| Crystal | Symmetry | Theory | Result |
|---|---|---|---|
| arsenolamprite (As) | - | r2SCAN+D4 | cell volume 189.4 Å³; number of atoms in the cell 8 |
| Cu2Hf2O5 | P-1 | r²SCAN | cell volume (Z = 8) 961.2 Å³ |
| platinum boride Pt2B | P63/mmc, no. 194 | OFR2 | cell volume (6 atoms) 76.10 Å³ |
| Li4Ca(BO3)2 | Pnnm, no. 58 | r²SCAN | cell volume (26 atoms) 256.9 Å³ |